First-principles data

r²SCAN+rVV10 run on NaGeI3 [R3c] finished: unit cell volume (hexagonal axes, 30 atoms) = 1090 Å³, volume per atom = 36.32 Å³
DFT (PBE) run on diniobium pentoxide (Nb2O5) [C2/m] (remark: doubtful) finished: unit cell volume (Z = 2) = 254.4 Å³
r²SCAN+U run on barium metavanadate (BaV2O6) [C2] finished: unit cell volume = 351.5 Å³, number of formula units Z = 2
r²SCAN+rVV10 run on Pb10Si6O21Cl2 [P63/m] finished: unit cell volume = 1226 Å³, number of formula units Z = 2
r²SCAN+rVV10 run on Na2Y5Bi4Se2 [R-3m] finished: unit cell volume (hexagonal axes, 39 atoms) = 1216 Å³
PET-OMat-S+D3(BJ) (machine-learned potential) run on K2SnBr6 [I4/m] finished: unit cell volume (18 atoms) = 584.2 Å³, volume per atom = 32.45 Å³
HSE06+D3 run on RbPO3 [Pnma] finished: unit cell volume = 341.4 Å³, number of formula units Z = 4, volume per atom = 17.07 Å³
r2SCAN meta-GGA run on Zr2TeSe [Pmc21] finished: unit cell volume = 183.3 Å³, number of formula units Z = 2
DFT-LDA run on HfSiC2 [Pm] finished: unit cell volume = 235.5 Å³, number of atoms in the cell = 20
MACE-MPA-0 (machine-learned potential) run on YTaMo3W [R3m] finished: unit cell volume (hexagonal axes, 18 atoms) = 330.6 Å³, volume per atom = 18.37 Å³
r2SCAN meta-GGA run on tetragonal bismuth(III) oxychloride [P4/nmm] finished: unit cell volume (6 atoms) = 114.9 Å³, volume per atom = 19.15 Å³
revPBE run on Si2CGe [P3m1] finished: unit cell volume (Z = 4) = 255.0 Å³, volume per atom = 15.94 Å³
r2SCAN meta-GGA run on gallium monophosphide (GaP) [R-3m] finished: unit cell volume (hexagonal axes, Z = 6) = 247.7 Å³
PET-OMat-S (machine-learned potential) run on InGa2Sb3 [P3m1] finished: unit cell volume = 193.4 Å³, number of atoms in the cell = 6, volume per atom = 32.24 Å³
r2SCAN meta-GGA run on Cu9Si2O8(NO3) [P1] finished: unit cell volume (Z = 1) = 251.6 Å³, volume per atom = 10.94 Å³
DFT (PBEsol) run on Mg3Sc [P63/mmc] finished: unit cell volume = 179.2 Å³, number of formula units Z = 2
PET-OMAD-S (machine-learned potential) run on Bi2O3 [P63mc] finished: unit cell volume (Z = 4) = 298.9 Å³
DFT-LDA run on Sc3B4 [R-3m] finished: unit cell volume (hexagonal axes, Z = 3) = 243.2 Å³, volume per atom = 11.58 Å³
r²SCAN+SOC run on K2ZrTaN6 [I4/mmm] finished: unit cell volume (Z = 2) = 300.5 Å³
MACE-MPA-0 (machine-learned potential) run on Pt3InSb [P-6m2] finished: unit cell volume (Z = 1) = 98.79 Å³
r²SCAN+rVV10 run on CaCoNi2Ga4 [R-3m] finished: unit cell volume (hexagonal axes, Z = 3) = 369.5 Å³
DFT (PBEsol) run on PrAu2Cd [Fm-3m] (remark: not the ground state) finished: unit cell volume (16 atoms) = 340.5 Å³
DFT (PBE) run on PbIn2ZrO6 [R32] finished: unit cell volume (hexagonal axes) = 418.7 Å³, number of atoms in the cell = 30
DFT (PBEsol) run on TmIn3 [Pm-3m] finished: unit cell volume (4 atoms) = 93.12 Å³, volume per atom = 23.28 Å³